{"compound": "Ta2Cu", "space_group": "P21/m", "method": "MACE-MPA-0 (machine-learned potential)", "volume of the conventional unit cell [Å³]": 97.36, "number of formula units Z": 2}
{"compound": "NbVO5", "space_group": "P4", "method": "r²SCAN+rVV10", "volume of the conventional unit cell (Z = 2) [Å³]": 180.2}
{"compound": "perovskite InCrO3", "method": "r2SCAN", "remark": "not the ground state", "volume of the conventional unit cell (20 atoms) [Å³]": 210.1, "volume per atom [Å³]": 10.51}
{"compound": "V3In", "space_group": "P4/mmm, No. 123", "method": "HSE06", "volume of the conventional unit cell [Å³]": 59.90, "number of formula units Z": 1}